Calculations on Ti₃GeN₂ [No. 194] with r2SCAN yield a magnetic moment per formula unit of 0.00 μB.